Computed values

We ran WC on cubic LaCuO$_{3}$ and found that its unit cell volume (5 atoms) is 56.05 Å³.
We ran r2SCAN+rVV10 on Ti2Se5 [C2/m] and found that its volume of the conventional unit cell (Z = 4) is 643.7 Å³.